1. RTP (RbTiO(PO4)), Ta incorporated on the Ti sublattice, site 4a: 0.13 0.5 0.57: HSE06 (remark: further charges may be stable) transition level above valence band (+1/0) 3.82 eV, transition level below conduction band (+1/0) 0.97 eV
2. Cs2GeSe3(001) slab in C2/m, outermost layer Se, subsurface Cs: r²SCAN+rVV10 surface energy 0.24 J/m²
3. K4NiP2S8 in P-1: r²SCAN+rVV10 theoretical least direct gap 1.52 eV
4. Zr2Pd3Au3 in R32: r²SCAN volume 17.5 Å³ per atom